Simulation summary

compound, symmetry, system, functional, result
orthorhombic HfSi, Cmcm, -, DFT-r2SCAN, density of states within about 0.2 eV of the Fermi level 0.245 states/eV per atom; mean Fermi velocity 5.536 10⁵ m/s; shear modulus (Hill average) 100.2 GPa; Young's modulus (Hill average) 249.6 GPa; Poisson's ratio (Hill average) 0.245; longitudinal speed of sound in a polycrystal 5.396 km/s
orthorhombic Fe₅Cd, Cmmm, in the unit cell of Fe₅Zn, DFT-HSE06, density of states within about 0.2 eV of the Fermi level 0.392 states/eV per atom; spin polarisation near the Fermi level -40.21 %; largest spin moment on one atom 3.054 μB
Y2HfC3, I4/mmm, -, HISS, density of states within about 0.2 eV of the Fermi level 0.510 states/eV per atom
tetragonal Pb₄CGe₃, P-4m2, (001)-plane biaxial strain: -1.5%, LAK, density of states within about 0.2 eV of the Fermi level 0.214 states/eV per atom
Ba2IrRhNb2F2, P-4m2, -, rev-vdW-DF2, density of states within about 0.2 eV of the Fermi level 0.947 states/eV per atom
tetragonal FeRu₆Sb, P4/mmm, in the unit cell of FeNi₆Sb, LDA (VWN), density of states within about 0.2 eV of the Fermi level 0.801 states/eV per atom
BaMgAg2Al, I-4m2, +1% uniaxial strain along [110], vdW-DF-cx, density of states within about 0.2 eV of the Fermi level 0.551 states/eV per atom
hexagonal TiN, P6₃/mmc, -, r²SCAN+SOC, density of states within about 0.2 eV of the Fermi level 0.484 states/eV per atom; energy relative to the rocksalt structure 112.7 meV/atom
WC-type MoC, -, +2% strain applied along the [1-100] axis, DFT-HSE06, density of states within about 0.2 eV of the Fermi level 0.160 states/eV per atom; mean Fermi velocity 6.217 10⁵ m/s
tetragonal Mn₃CoNi₄, P4/mmm, (001)-plane biaxial strain: +1.5%, TASK, density of states within about 0.2 eV of the Fermi level 0.485 states/eV per atom; spin polarisation near the Fermi level -47.06 %; largest spin moment on one atom 3.695 μB
tetragonal LuMo₅, P4/mmm, -, LDA+U+SOC, density of states within about 0.2 eV of the Fermi level 0.747 states/eV per atom
cubic VO₂, Fm-3m, -, BEEF-vdW, density of states within about 0.2 eV of the Fermi level 0.713 states/eV per atom; mean Fermi velocity 1.351 10⁵ m/s; spin polarisation near the Fermi level 99.99 %; largest spin moment on one atom 1.140 μB
tetragonal WPd₆Ga, P4/mmm, (100)-plane biaxial strain: +1%, DFT-r2SCAN, "density of states within about 0.2 eV of the Fermi level 0.651 states/eV per atom; energy relative to the unstrained cell 2.258 meV/atom; mean in-plane stress, positive in tension 2.413 GPa"
trigonal In₂AlP₃, P-3m1, (0001)-plane biaxial strain: -3%, vdW-DF3-opt2, "density of states within about 0.2 eV of the Fermi level 0.507 states/eV per atom; energy relative to the unstrained cell 15.32 meV/atom; mean in-plane stress, positive in tension -4.051 GPa"
tetragonal TaNbMo₆, P4/mmm, "(100) plane strained biaxially by +2%, remaining dimensions unchanged", DFT-PBEsol, "density of states within about 0.2 eV of the Fermi level 0.495 states/eV per atom; energy relative to the unstrained cell 21.89 meV/atom; mean in-plane stress, positive in tension 10.65 GPa"
(110)-oriented cubic TiIrPdCu surface, F-43m, 4.3 Å thin film, DFT-r2SCAN, density of states within about 0.2 eV of the Fermi level 0.558 states/eV per atom
cubic MgTiPd₂, Fm-3m, in the unit cell of MgHfPd₂, DFT-PBEsol, "density of states within about 0.2 eV of the Fermi level 0.907 states/eV per atom; mean Fermi velocity 3.655 10⁵ m/s; Drude plasma energy (mean over directions) 4.551 eV; resistivity times mean free path, ρλ (mean over directions) 9.213 10⁻¹⁶ Ω m²"
rhombohedral Hf₂MnCo₃, R-3m, "(0001) plane strained biaxially by -1.5%, remaining dimensions unchanged", DFT-HSE06, density of states within about 0.2 eV of the Fermi level 0.416 states/eV per atom; spin polarisation near the Fermi level -10.19 %; largest spin moment on one atom 3.144 μB
orthorhombic MoAl, Pmma, -, DFT-PBEsol, "density of states within about 0.2 eV of the Fermi level 0.575 states/eV per atom; mean Fermi velocity 5.364 10⁵ m/s; Drude plasma energy (mean over directions) 5.877 eV; resistivity times mean free path, ρλ (mean over directions) 8.855 10⁻¹⁶ Ω m²"
TiMo5CuAg, Pmm2, -, DFT (LDA), density of states within about 0.2 eV of the Fermi level 1.112 states/eV per atom
ScIn2Al, I-4m2, -, DFT-HSE06, density of states within about 0.2 eV of the Fermi level 0.454 states/eV per atom; mean Fermi velocity 7.994 10⁵ m/s; shear modulus (Hill average) 47.79 GPa; Young's modulus (Hill average) 117.2 GPa; elastic constant C11 125.5 GPa; elastic constant C12 52.51 GPa
Hf3TiN4, P4/mmm, -, DFT-r2SCAN, density of states within about 0.2 eV of the Fermi level 0.353 states/eV per atom
A15 Mo₃Sn, Pm-3n, (001)-plane biaxial strain: -2%, DFT-r2SCAN, "density of states within about 0.2 eV of the Fermi level 0.554 states/eV per atom; energy relative to the unstrained cell 20.49 meV/atom; mean in-plane stress, positive in tension -10.35 GPa"
rhombohedral ScZnGa₂, R-3m, -, DFT-PBEsol, density of states within about 0.2 eV of the Fermi level 0.361 states/eV per atom; mean Fermi velocity 5.626 10⁵ m/s; shear modulus (Hill average) 45.18 GPa; Young's modulus (Hill average) 114.5 GPa; elastic constant C11 168.6 GPa; elastic constant C12 52.62 GPa